Li2SrGeS4 (space group #121), V_Ge
functional: HSE06
remark: further charges may be stable
charge-state transition level (2+/0) referenced to the VBM: 1.61 eV
charge-state transition level (2+/0) under the CBM: 1.64 eV
charge-state transition level (0/2−) referenced to the VBM: 1.62 eV
charge-state transition level (0/2−) under the CBM: 1.62 eV
charge-state transition level (2−/4−) referenced to the VBM: 2.97 eV
charge-state transition level (2−/4−) under the CBM: 0.27 eV